Simulation summary

Within PBEsol, harmonic, Li2SrAs2 (space group I4/mmm, No. 139) is found to have an upper bound over lower bound of the lowest phononic bandgap from DFT-PBEsol (taken as 1 without a gap) of 1.4, an E_ZPE from PBEsol phonons of 39.1 meV per atom, a vibrational contribution to the entropy at T = 298 K from DFT-PBEsol of 156.0 J/(mol K) and a harmonic lattice specific heat at 298 K computed with the PBEsol functional of 112.0 J/(mol K).
Within a learned potential, quasi-harmonic to first order, at constant pressure, on a structure that the potential relaxed and DFT didn't, ZrFe4As2 (space group P42/mnm, No. 136) is found to have a heat capacity at constant pressure at 300 K by a learned potential of 165.2 J/(mol K).
YNi2Ir3 (space group P6/mmm) (element: Y) was studied in a learned potential, harmonic, on a structure that the potential relaxed and DFT didn't, where its ω_upper/ω_lower of the lowest phonon gap (MLIP, 1 if none) equals 1.16, its vibrational zero-point energy calculated with a machine learning force field equals 29.2 meV per atom, its vibrational entropy at 298 K from a machine-learning potential equals 214.2 J/(mol K), its Y phonon band center (MLIP) equals 123 cm-1 and its rms displacement of Y along one axis at 298 K from a machine-learned potential equals 0.085 Å.
GaTaO4 (space group Pc) was studied in r²SCAN, harmonic, where its ω_upper/ω_lower of the lowest phonon gap (r2SCAN, 1 if none) equals 1, its r2SCAN ZPE equals 74.2 meV per atom and its lattice vibrational entropy (r2SCAN, T = 298 K) equals 102.0 J/(mol K).
half-Heusler ZrIrAs (space group F-43m, No. 216) was studied in PBEsol, quasi-harmonic to first order, at constant pressure, where its constant-pressure heat capacity at 300 K calculated with PBEsol equals 71.1 J/(mol K).
MoSi3C4 (space group P3m1, No. 156) was studied in PET-OMAD-S (machine-learned potential), where its frequency of the lowest Γ-point optical mode (negative values denote imaginary frequencies) equals 102.3 cm-1, its average linear thermal expansion coefficient at 300 K equals 1.618 ppm/°C, its Gruneisen gamma at 300 K equals 0.437, its Cp (300 K) equals 124.32 J/(mol K) and its 298.15 K entropy equals 108.32 J/(mol K).
LaCu2In (space group Fm-3m, No. 225) (element: Cu) was studied in r²SCAN, harmonic, where its ω_upper/ω_lower of the lowest phonon gap (r2SCAN, 1 if none) equals 1.24, its r2SCAN ZPE equals 17.9 meV per atom, its lattice vibrational entropy (r2SCAN, T = 298 K) equals 186.8 J/(mol K), its isochoric heat capacity at 298 K from r2SCAN harmonic lattice dynamics equals 97.6 J/(mol K), its Cu phonon band center from r2SCAN equals 85 cm-1 and its r2SCAN rms vibrational amplitude of Cu per Cartesian direction at 298 K equals 0.183 Å.
Within PET-OMAD-S (machine-learned potential), ordered Ge0.125Si0.875 (space group P-4m2, No. 115) is found to have a frequency of the lowest Γ-point optical mode (negative values denote imaginary frequencies) of 96.48 cm-1, an average linear thermal expansion coefficient at 300 K of 2.367 ppm/°C, a Gruneisen gamma at 300 K of 0.360, a Cp (300 K) of 20.50 J/(mol K) and a 298.15 K entropy of 21.60 J/(mol K).
AlB2-type HfB2 (space group P6/mmm, No. 191) was studied in PET-OMAD-S (machine-learned potential), where its average linear thermal expansion coefficient at 300 K equals 4.865 ppm/°C, its Gruneisen gamma at 300 K equals 1.149, its Cp (300 K) equals 50.58 J/(mol K) and its 298.15 K entropy equals 45.63 J/(mol K). Measurements on it find a linear thermal expansion coefficient of 5.3 10⁻⁶/K (ceramic, mean up to the given temperature), a heat capacity of 11.89 cal/(mol K) (293 K) and a standard entropy of 10.2 cal/(mol K) (298 K).
Within PET-OMAD-S (machine-learned potential), InGaPAs (space group R3m, No. 160) is found to have a 298.15 K entropy of 132.20 J/(mol K).
Y4Se3S (space group Pm-3m) was studied in PET-OMAD-S (machine-learned potential), where its average linear thermal expansion coefficient at 300 K equals 18.54 ppm/°C, its Gruneisen gamma at 300 K equals 2.636, its Cp (300 K) equals 197.36 J/(mol K) and its 298.15 K entropy equals 276.08 J/(mol K).
Within PET-OMAD-S (machine-learned potential), TaSiAs (space group P4/nmm) is found to have a frequency of the lowest Γ-point optical mode (negative values denote imaginary frequencies) of 103.4 cm-1, an average linear thermal expansion coefficient at 300 K of 8.309 ppm/°C, an in-plane (⊥ c) coefficient of linear thermal expansion at 300 K of 8.847 ppm/°C, a linear thermal expansion coefficient parallel to the c axis at 300 K of 7.234 ppm/°C, a Gruneisen gamma at 300 K of 1.718 and a Cp (300 K) of 68.07 J/(mol K).
Within PET-OMat corrected by r²SCAN, by thermodynamic integration, SrPr2Sc2O7 (space group I4/mmm, No. 139) is found to have a heat of fusion by a potential corrected by DFT of 264 kJ/mol, a ΔV/V on melting (DFT-corrected MLIP) of 10.7 % and a m.p. of 2111 K.
Within PBEsol, fluorite CdF2 (space group Fm-3m, No. 225) is found to have a frequency of the lowest Γ-point optical mode (negative values denote imaginary frequencies) of 223.3 cm-1, an average linear thermal expansion coefficient at 300 K of 18.14 ppm/°C, a Gruneisen gamma at 300 K of 2.106, a Cp (300 K) of 69.51 J/(mol K) and a 298.15 K entropy of 83.40 J/(mol K). Experimentally, it has a linear thermal expansion coefficient of 22 10⁻⁶/K (fluorite, single crystal, 295 K), a Grüneisen parameter of 2.447 (fluorite, 295 K), a heat capacity of 66 J/(mol K) (298 K) and a standard entropy of 77 J/(mol K) (298 K).
Within r²SCAN+rVV10, harmonic, at constant volume, Cs2AgBi (space group Cmcm, No. 63) is found to have an isochoric heat capacity at 298 K from r2SCAN harmonic lattice dynamics of 98.8 J/(mol K).
Within r²SCAN, quasi-harmonic to first order, at constant pressure, A-La2O3 is found to have a constant-pressure heat capacity Cp at 300 K computed with the r2SCAN functional of 111.0 J/(mol K). As measured, it has a heat capacity of 108.78 J/(mol K) (298 K).
Within PBEsol, harmonic, at constant volume, LiGaF3 (space group P-1) is found to have a harmonic lattice specific heat at 298 K computed with the PBEsol functional of 104.5 J/(mol K).
Within a learned potential, harmonic, at constant volume, on a structure that the potential relaxed and DFT didn't, ordered Cs0.5Li0.5Br (space group P4/nmm, No. 129) is found to have a constant-volume heat capacity CV at 298 K (MLIP, harmonic approximation) of 47.8 J/(mol K).
Within PBEsol, quasi-harmonic to first order, at constant pressure, with the electrons' part, if any, rocksalt LaTe (space group Fm-3m, No. 225) is found to have a constant-pressure heat capacity at 300 K calculated with PBEsol of 50.4 J/(mol K).
K4Zn3Ga2Sb3 (space group P-6m2, No. 187) was studied in PET-OMAD, quasi-harmonic to first order, at constant pressure (on a structure that the potential relaxed and DFT didn't), where its heat capacity at constant pressure at 300 K by a learned potential equals 301 J/(mol K).
BeS (space group P63mc) was studied in PBEsol, harmonic, where its upper bound over lower bound of the lowest phononic bandgap from DFT-PBEsol (taken as 1 without a gap) equals 1.41, its E_ZPE from PBEsol phonons equals 75.5 meV per atom and its vibrational contribution to the entropy at T = 298 K from DFT-PBEsol equals 30.2 J/(mol K). Measurements on BeS (F-43m) find a standard entropy of 8.4 cal/(mol K) (298 K).
Al2BP3 (space group P3m1, No. 156) was studied in PET-OMAD-S (machine-learned potential), where its 298.15 K entropy equals 113.22 J/(mol K).
LiBeBO3 (space group Cc, No. 9) was studied in r²SCAN, harmonic, where its ω_upper/ω_lower of the lowest phonon gap (r2SCAN, 1 if none) equals 1, its r2SCAN ZPE equals 114.6 meV per atom and its lattice vibrational entropy (r2SCAN, T = 298 K) equals 49.2 J/(mol K).
Within a learned potential, harmonic, at constant volume, on a structure that the potential relaxed and DFT didn't, LuPdCd (space group P-62m, No. 189) is found to have a constant-volume heat capacity CV at 298 K (MLIP, harmonic approximation) of 73.2 J/(mol K).
tetragonal CrB was studied in PET-OMAD-S (machine-learned potential), where its frequency of the lowest Γ-point optical mode (negative values denote imaginary frequencies) equals 184.8 cm-1, its average linear thermal expansion coefficient at 300 K equals 5.988 ppm/°C, its Gruneisen gamma at 300 K equals 1.438, its Cp (300 K) equals 34.10 J/(mol K) and its 298.15 K entropy equals 26.98 J/(mol K). Experiment gives CrB (Cmcm) a linear thermal expansion coefficient of 12.3 10⁻⁶/K (300 to 1300 K) and a heat capacity of 35.8 J/(mol K) (298.15 K). Experiment gives CrB (orthorhombic, Cmcm) a standard entropy of 29 J/(mol K) (298 K).
ordered Hf0.25Ti0.75N (space group Pm-3m, No. 221) was studied in PBEsol, where its average linear thermal expansion coefficient at 300 K equals 6.638 ppm/°C, its Gruneisen gamma at 300 K equals 1.829, its Cp (300 K) equals 38.58 J/(mol K) and its 298.15 K entropy equals 34.26 J/(mol K).
TlPb2Bi (space group P4/mmm, No. 123) was studied in PBEsol, quasi-harmonic to first order, at constant pressure, with the electrons' part, if any, where its constant-pressure heat capacity at 300 K calculated with PBEsol equals 107.2 J/(mol K).
Within PBE, rocksalt BaTe is found to have an average linear thermal expansion coefficient at 300 K of 16.31 ppm/°C, a Gruneisen gamma at 300 K of 1.518, a Cp (300 K) of 50.40 J/(mol K) and a 298.15 K entropy of 102.66 J/(mol K). Experiment gives it a standard entropy of 99.6 J/(mol K) (298 K).
Within PBEsol, Sc2NiPdSb2 (space group P-4m2, No. 115) is found to have an average linear thermal expansion coefficient at 300 K of 9.711 ppm/°C, a Gruneisen gamma at 300 K of 1.656, a Cp (300 K) of 142.68 J/(mol K) and a 298.15 K entropy of 191.28 J/(mol K).
Within PBEsol, chalcopyrite LiInTe2 (space group I-42d) is found to have a frequency of the lowest Γ-point optical mode (negative values denote imaginary frequencies) of 38.30 cm-1, an average linear thermal expansion coefficient at 300 K of 7.822 ppm/°C, a Gruneisen gamma at 300 K of 0.506, a Cp (300 K) of 94.04 J/(mol K) and a 298.15 K entropy of 165.64 J/(mol K).
NiOsAl2 (space group P4/mmm, No. 123) was studied in PBEsol, where its average linear thermal expansion coefficient at 300 K equals 8.373 ppm/°C, its Gruneisen gamma at 300 K equals 1.838, its Cp (300 K) equals 90.20 J/(mol K) and its 298.15 K entropy equals 101.56 J/(mol K).
ordered AlAs0.75P0.25 (space group P-43m, No. 215) was studied in PBEsol, where its average linear thermal expansion coefficient at 300 K equals 3.678 ppm/°C, its Gruneisen gamma at 300 K equals 0.517, its Cp (300 K) equals 43.54 J/(mol K), its 298.15 K entropy equals 52.08 J/(mol K) and its signed birefringence (nε − nω) equals 0.000.